{"formula": "monoclinic SnOHCl", "sg": "#12", "xc": "r2SCAN+rVV10", "electric field gradient V_zz at H [×10²¹ V/m²]": 4.09, "EFG asymmetry parameter η at the H site": 0.03, "absolute value of eQV_zz/h at the hydrogen nucleus [MHz]": 0.283, "highest H NQR frequency [MHz]": 0.214, "electric field gradient V_zz at Cl [×10²¹ V/m²]": -6.53, "EFG asymmetry parameter η at the Cl site": 0.26}
{"formula": "tetragonal Pd12FeTi3", "sg": "#123", "xc": "r2SCAN meta-GGA", "magnetization M [Bohr magnetons per atom]": 0.00}
{"formula": "hexagonal CuMg15", "sg": "#187", "xc": "r2SCAN meta-GGA", "width of the energy range where the principal components of Re ε differ in sign [eV]": 0.00, "average interband contribution to Im(ε) in the 800–2500 nm range": 72}
{"formula": "HfTiN2", "sg": "P4/mmm", "case": "at 600 K", "xc": "r2SCAN meta-GGA", "remark": "metallic, and in good metals electrons carry most of the heat; by r2SCAN, their part is 31 W/(m K) at 300 K; the lattice part leaves out scattering by electrons, so may be too high", "lattice component of thermal conductivity (κ_l) [W m-1 K-1]": 14, "lattice thermal conductivity κ_pure of isotopically pure material [W m-1 K-1]": 14, "κ_ph with boundary scattering for 100 nm grains [W m-1 K-1]": 8.7, "phonon thermal diffusivity D_ph [mm²/s]": 3.8, "volumetric heat capacity at constant volume [MJ/(m³ K)]": 3.62, "heat-capacity-weighted anharmonic linewidth-to-frequency ratio in percent": 3.9}
{"formula": "tetragonal AlCo2Mg", "sg": "#123", "xc": "r2SCAN meta-GGA", "400–700 nm absorption cross section per volume of a sphere in water in the small-particle limit [μm²/μm³]": 18, "700–1350 nm absorption cross section per volume of a sphere in water in the small-particle limit [μm²/μm³]": 5.0}
{"formula": "hexagonal Ga3IrNb2", "sg": "#194", "xc": "r2SCAN meta-GGA", "EFG asymmetry parameter η at the Nb site": 0.00, "electric field gradient V_zz at Ga [×10²¹ V/m²]": -5.71, "EFG asymmetry parameter η at the Ga site": 0.43}
{"formula": "monoclinic C8H12O2", "sg": "#4", "xc": "r2SCAN+rVV10 shifted to the HSE06 gap", "n_∞": 1.66, "ion-clamped dielectric constant": 2.77, "refractive index n (λ = 589 nm)": 1.69, "long-wavelength Δn": 0.238, "Δn(589 nm)": 0.272, "Abbe number": 33}
{"formula": "LaZrAs2", "sg": "R-3m", "xc": "r2SCAN meta-GGA", "DOS within ~0.2 eV of E_F [states/eV per atom]": 0.432, "mean carrier speed at the Fermi energy [10⁵ m/s]": 5.635}